Simulation summary

Calculations on GeSiSn in P3m1 (biaxially strained by -2% in the (0001) plane) with r2SCAN yield a lowest optical phonon at the zone centre (negative if imaginary) of 47.26 cm⁻¹.
Calculations on Zr3Cu4Ga2 in P-62m with HSE06 yield a lowest optical phonon at the zone centre (negative if imaginary) of 100.7 cm⁻¹.
With PBEsol, we obtain for IrSnTe4 in C2/m a lowest optical phonon at the zone centre (negative if imaginary) of 56.51 cm⁻¹.
With HSE06, we obtain for GePbTe4 in I422 (biaxially strained by +1% in the (001) plane) a lowest optical phonon at the zone centre (negative if imaginary) of -110.5 cm⁻¹.
With r2SCAN, we obtain for In2PdY3 in P-3m1 a lowest optical phonon at the zone centre (negative if imaginary) of -49.32 cm⁻¹.
Calculations on KNaBa2Br6 in R3 with r2SCAN yield a lowest optical phonon at the zone centre (negative if imaginary) of 40.62 cm⁻¹, a mean electronic relative permittivity of 2.666, a long-wavelength refractive index (mean over directions) of 1.633 and a birefringence (extraordinary less ordinary index) of -0.009.
Calculations on NaLi2SbBr6 in R-3 (on the lattice of NaLi2AsBr6) with r2SCAN yield a lowest optical phonon at the zone centre (negative if imaginary) of 56.42 cm⁻¹, a mean electronic relative permittivity of 3.823, a long-wavelength refractive index (mean over directions) of 1.955 and a birefringence (extraordinary less ordinary index) of -0.184.
Calculations on AlInZnZr in Pmmm with PET-MAD-S 1.6 (machine-learned potential) yield a lowest optical phonon at the zone centre (negative if imaginary) of 118.7 cm⁻¹.